Within r2SCAN+rVV10, Ni5RhTe12 (space group C2/m) is found to have a density of states at the Fermi level of 0.46 per eV per atom.
Li₄Ni₃Ti₃Sb₂O₁₆ (space group #8) was studied in Boltzmann equation in r2SCAN+U (remark: without scattering by spins), where its ratio of κph along the most conductive direction to that along the least conductive (300 K, Boltzmann equation, r²SCAN+U) equals 1.47, its minimum over directions of the lattice thermal conductivity κl at room temperature from Boltzmann transport using r2SCAN with a Hubbard U correction equals 3.74 W m⁻¹ K⁻¹, its average lattice thermal conductivity at room temperature from the Boltzmann transport equation with r2SCAN+U equals 4.68 W m⁻¹ K⁻¹ and its r2SCAN+U direction-averaged lattice thermal conductivity κL for 50 nm grains at room temperature equals 2.6 W m⁻¹ K⁻¹.